HSE06 hybrid DFT predicts that Mo at the Zr position (Mo<sub>Zr</sub>) (14-fold site) in Zr<sub>5</sub>Si<sub>3</sub> (space group Fmmm) (substituted fraction x = 1/20) has a density of states within about 0.4 eV of the Fermi level of 0.698 states/eV per atom.
DFT (PBEsol) gives pentlandite-type Co<sub>9</sub>Se<sub>8</sub> a density of states within about 0.4 eV of the Fermi level of 0.537 states/eV per atom.
r2SCAN meta-GGA gives Hf at the Zr position (Hf<sub>Zr</sub>) in ZrPtPd<sub>2</sub> (space group P4/mmm) (substituted fraction x = 1/8) (remark: doubtful: the average over energy may be far from the value at the Fermi level itself, and can even change the other way) a density of states within about 0.4 eV of the Fermi level of 0.457 states/eV per atom.
optB88-vdW predicts that a neutral Al-on-Ru antisite in RuCuAl4 (space group I4/mmm) (24-atom cell) has a density of states within about 0.4 eV of the Fermi level of 0.402 states/eV per atom.
GAM gives Sr2RhAuN (space group P4/mmm) a density of states within about 0.4 eV of the Fermi level of 0.436 states/eV per atom.
r2SCAN meta-GGA predicts that HfPdRuCu (space group P4/mmm) ((2,2) superlattice) has a density of states within about 0.4 eV of the Fermi level of 0.460 states/eV per atom.
DFT (PBEsol) gives CoNi<sub>12</sub>Au<sub>3</sub> (space group P4/mmm) (lattice parameters set to CoNi<sub>12</sub>Cu<sub>3</sub> values) a density of states within about 0.4 eV of the Fermi level of 1.361 states/eV per atom, a spin polarisation near the Fermi level of -53.21 %, a shear modulus (Hill average) of 122.3 GPa, a Young's modulus (Hill average) of 328.1 GPa, an elastic constant C11 of 441.6 GPa and an elastic constant C12 of 306.1 GPa.
rSCAN gives Cr3Si-type Nb<sub>3</sub>Si a density of states within about 0.4 eV of the Fermi level of 1.054 states/eV per atom.
HSE06 hybrid DFT predicts that Nb2VAu9 (space group P-3m1) has a density of states within about 0.4 eV of the Fermi level of 0.474 states/eV per atom, a spin polarisation near the Fermi level of 6.48 % and a largest spin moment on one atom of 2.768 μB.
r2SCAN meta-GGA predicts that NbTiSi (space group I4/mmm) has a density of states within about 0.4 eV of the Fermi level of 0.612 states/eV per atom.
DFT-LDA predicts that Sn at the Si position (Sn<sub>Si</sub>) in titanium disilicide (space group P3<sub>2</sub>12) (substituted fraction x = 1/18) has a density of states within about 0.4 eV of the Fermi level of 0.431 states/eV per atom.
TPSS predicts that Nb<sub>6</sub>MoCu<sub>5</sub> (space group Immm) has a density of states within about 0.4 eV of the Fermi level of 0.779 states/eV per atom.
DFT (PBEsol) gives Pt at the Au position (Pt<sub>Au</sub>) (11-fold site) in Au<sub>4</sub>Ag<sub>7</sub> (space group P-6m2) (substituted fraction x = 1/16) a density of states within about 0.4 eV of the Fermi level of 0.285 states/eV per atom.
r²SCAN+D3(BJ) gives SbSe<sub>2</sub> (space group Pa-3) a density of states within about 0.4 eV of the Fermi level of 0.807 states/eV per atom and an energy relative to the C2/m structure of 231.5 meV/atom.
r²SCAN-L predicts that NaTi<sub>5</sub>Se<sub>8</sub> (space group C2/m) has a density of states within about 0.4 eV of the Fermi level of 0.726 states/eV per atom.
r2SCAN meta-GGA predicts that the neutral Sc vacancy (V<sub>Sc</sub>) in Sc<sub>4</sub>ZrN<sub>4</sub> (space group I4/m) (periodic cell with 36 atoms) has a density of states within about 0.4 eV of the Fermi level of 0.288 states/eV per atom.